Calculated properties

At the r²SCAN level, trigonal Ac3ScP2N6 (P-3m1) shows a mean electron mass of 0.69 m_e.
According to r²SCAN+rVV10, triclinic C21H15ClO2S (P-1) has a mean electron mass of 8.30 m_e.
According to HSE06, BaSrHfS4 (Cmmm) (-0.5% biaxial strain in the (001) plane) (remark: doubtful) has a mean electron mass of 0.27 m_e.
According to r²SCAN, RaZn2O3 (I4/mmm) has a mean electron mass of 0.23 m_e.
According to HSE06 with spin-orbit coupling where it matters, over all directions, orthorhombic SiSe (Pmna) has a mean electron mass of 0.40 m_e.
At the r²SCAN level, Li3NpSe4 (P2/c) shows a mean electron mass of 2.90 m_e.
According to mBEEF, rhombohedral KSnF3 (R-3) has a mean electron mass of 1.16 m_e.
According to r²SCAN, trigonal BaCa2MgSi2O8 (P-3) has a mean electron mass of 0.44 m_e.
At the r²SCAN+rVV10 level, trigonal KYGeCl6 (P-31c) shows a mean electron mass of 6.30 m_e.
According to LDA, a two-dimensional (2D) nanosheet of monoclinic GaTe (C2/m) (N = 2 layers) has a mean electron mass of 0.25 m_e.
According to PBEsol, tetragonal BeCdSnO4 (I-4) has a mean electron mass of 0.25 m_e.
At the r²SCAN+rVV10 level, trigonal TlAgNpBr6 (P-31c) shows a mean electron mass of 18.00 m_e.